Simulation summary

Compound & Symmetry & Functional & Result \\
\hline
elpasolite MoNaCs₂Cl₆ & - & r2SCAN+rVV10 & unit-cell volume (Z = 4) 1107 Å³ \\
Ta4Os & I4/m & DFT (r2SCAN) & unit-cell volume 170.7 Å³; number of atoms in the cell 10; volume per atom 17.07 Å³ \\
TiPbO₃ & Amm2, no. 38 & WC & unit-cell volume (10 atoms) 123.6 Å³ \\
MoCaF₆ & P2₁/c, no. 14 & r2SCAN+U & unit-cell volume 280.6 Å³; number of atoms in the cell 16; volume per atom 17.54 Å³ \\
Hf₃Si₃N₈ & Pm, no. 6 & DFT (PBE) & unit-cell volume (14 atoms) 189.4 Å³; volume per atom 13.53 Å³ \\
filled skutterudite Ru₄LaP₁₂ & - & r2SCAN+D3(BJ)-ATM & unit-cell volume (Z = 2) 523.3 Å³ \\
La2Y2O & P4/mmm & DFT (r2SCAN) & unit-cell volume 134.7 Å³; number of formula units Z 1; volume per atom 26.94 Å³ \\
C₂₁H₁₄N₂OS & P1̄, no. 2 & r2SCAN+rVV10 & unit-cell volume (78 atoms) 782.3 Å³; volume per atom 10.03 Å³ \\